First-principles data

r2SCAN+rVV10 predicts that ordered Ta$_{1.5}$Nb$_{0.5}$N$_{3}$ [P6$_{3}$/mcm] has a least plasma energy over polarisations of 1.58 eV, a ratio of the second-greatest to the greatest of the three principal plasma energies of 0.70, a share of sunlight that a flat surface absorbs of 66 %, a transmittance of daylight through a film 10 nm thick of 57 %, a plasmonic quality −ε1/ε2 at 633 nm of 0.00 and a reflectance at 633 nm of 34 %. r2SCAN meta-GGA predicts that Hf$_{3}$MgCN$_{3}$ [Pm-3m] has a least plasma energy over polarisations of 4.89 eV, a ratio of the second-greatest to the greatest of the three principal plasma energies of 1, a share of sunlight that a flat surface absorbs of 56 %, a transmittance of daylight through a film 10 nm thick of 75 %, a plasmonic quality −ε1/ε2 at 633 nm of 0.00 and a reflectance at 633 nm of 19 %. r2SCAN meta-GGA gives Nd$_{2}$SrB$_{15}$H$_{2}$ [P4/mmm] a least plasma energy over polarisations of 0.08 eV, a ratio of the second-greatest to the greatest of the three principal plasma energies of 1, a share of sunlight that a flat surface absorbs of 50 %, a transmittance of daylight through a film 10 nm thick of 86 %, a plasmonic quality −ε1/ε2 at 633 nm of 0.00 and a reflectance at 633 nm of 5 %.